Simulation summary

r2SCAN meta-GGA gives tetragonal BaCuAlSi2 in I-4m2 a unit cell volume (10 atoms) of 198.5 Å³ and a volume per atom of 19.85 Å³.
r²SCAN+D3(BJ)-ATM predicts that tetragonal Ca2LaNbO6 in I4/m has a unit cell volume of 287.6 Å³ and a number of atoms in the cell of 20.
PET-MAD-S 1.6 (machine-learned potential) predicts that monoclinic AgCu7 in P2/m has a unit cell volume (Z = 1) of 97.96 Å³.
SevenNet-0 (machine-learned potential) gives cubic CdPtNiPb in F-43m a unit cell volume of 289.4 Å³ and a number of atoms in the cell of 16.
SevenNet-l3i5 (machine-learned potential) gives cubic Cd2YNbO6 in Fm-3m a unit cell volume (Z = 4) of 589.5 Å³.
r²SCAN+U gives triclinic Na6Co(SO4)4·4H2O in P-1 a unit cell volume (Z = 1) of 415.0 Å³.
PET-OMat-S (machine-learned potential) predicts that orthorhombic NiCdBi8 in C222 has a unit cell volume (Z = 2) of 602.3 Å³.
r2SCAN meta-GGA gives orthorhombic TaIr2 in Pnma a unit cell volume of 183.5 Å³ and a number of formula units Z of 4.
GGA-PBEsol predicts that Zr2Ti3Ni2 in C2/m has a unit cell volume of 231.5 Å³ and a number of formula units Z of 2.
r2SCAN meta-GGA predicts that Zn2Se3O in Pn-3m has a unit cell volume (Z = 2) of 220.0 Å³ and a volume per atom of 18.34 Å³.
GGA-PBE predicts that trigonal Au4Cu2Pd3In3 in P3m1 has a unit cell volume (12 atoms) of 239.8 Å³.
r2SCAN meta-GGA gives Chevrel phase ErMo6S8 a unit cell volume (hexagonal axes) of 812.2 Å³ and a number of atoms in the cell of 45.
r2SCAN meta-GGA gives rhombohedral Hf3Co8Ga in R3m a unit cell volume (hexagonal axes, 36 atoms) of 476.6 Å³ and a volume per atom of 13.24 Å³.
vdW-DF gives rhombohedral CuBiNH in R3m a unit cell volume (hexagonal axes, 12 atoms) of 191.8 Å³.
LAK gives tetragonal BeTeO4 in I-4 a unit cell volume (Z = 2) of 178.6 Å³.
GGA-PBE gives rock-salt HfN in Fm-3m a unit cell volume (Z = 4) of 94.45 Å³.
rigid-ion Morse (force field) predicts that tetragonal Sr3Ti2SnO9 in P4/mmm has a unit cell volume (15 atoms) of 188.2 Å³.
rigid-ion Morse (force field) predicts that Mg2SnO4 in Cmc21 has a unit cell volume (Z = 4) of 302.0 Å³ and a volume per atom of 10.79 Å³.
r2SCAN meta-GGA predicts that tetragonal ordered Mg2In0.5Ga2.5 in P4/mmm has a unit cell volume of 192.4 Å³, a number of atoms in the cell of 10 and a volume per atom of 19.24 Å³.
GGA-PBEsol predicts that monoclinic Hf2Mo3C4 in C2/m has a unit cell volume of 215.8 Å³ and a number of atoms in the cell of 18.
DFT-LDA gives tetragonal Ti2AlAg in P4/mmm a unit cell volume (Z = 1) of 61.83 Å³ and a volume per atom of 15.46 Å³.
rVV10 gives monoclinic Y2H2Se3S in Pm a unit cell volume (Z = 1) of 190.6 Å³.
MACE-MPA-0 (machine-learned potential) gives HfZrFe7 in Cm a unit cell volume of 248.7 Å³ and a number of atoms in the cell of 18.
MACE-MPA-0 (machine-learned potential) predicts that MoNi4 in I4/m has a unit cell volume of 117.7 Å³, a number of formula units Z of 2 and a volume per atom of 11.77 Å³.
r²SCAN+rVV10 predicts that tetragonal CuZn2SbSe4 in I-42m has a unit cell volume of 392.8 Å³ and a number of formula units Z of 2.
r²SCAN+rVV10 gives triclinic MoSbS4 in P1 a unit cell volume of 1535 Å³ and a number of formula units Z of 12.
r²SCAN+U predicts that trigonal MgCoPdO3 in P3m1 has a unit cell volume (Z = 13) of 777.7 Å³ and a volume per atom of 9.970 Å³.
r2SCAN meta-GGA gives tetragonal Ta5CuAl4 in P4/mmm a unit cell volume (Z = 1) of 162.2 Å³.
r2SCAN meta-GGA gives TaAsSe in P4/nmm a unit cell volume of 111.9 Å³, a number of atoms in the cell of 6 and a volume per atom of 18.65 Å³.
GGA-PBE gives Ca3SSe2 in P3m1 a unit cell volume of 308.1 Å³, a number of atoms in the cell of 12 and a volume per atom of 25.68 Å³.
PET-MAD-S 1.6+D3(BJ) (machine-learned potential) predicts that C6FI2N3O6 in C2 has a unit cell volume of 585.1 Å³ and a number of atoms in the cell of 36.
MACE-MPA-0 (machine-learned potential) gives orthorhombic TaW5Mo in Fmm2 a unit cell volume of 456.2 Å³, a number of atoms in the cell of 28 and a volume per atom of 16.29 Å³.